Simulation summary

Na3Ca2TcO6 (C2/m, monoclinic) was studied in r²SCAN, where its conventional cell volume (Z = 2) equals 301.0 Å³. MoNiB2 (P21/m) was studied in r²SCAN, where its conventional cell volume (8 atoms) equals 73.36 Å³ and its volume per atom equals 9.170 Å³. Within HSE, SnGeO4 (I41md, tetragonal) is found to have a conventional cell volume of 255.9 Å³ and a number of formula units Z of 4. Within PET-MAD-S 1.6 (machine-learned potential), TiTaWRu (P4mm, tetragonal) is found to have a conventional cell volume (4 atoms) of 63.49 Å³ and a volume per atom of 15.87 Å³.